First-principles data

Lu$_2$IrCo (space group P4/mmm, tetragonal) (under 2.5 GPa pressure) was studied in vdW-DF-cx, where its net magnetization equals 0.08 Bohr magnetons per atom.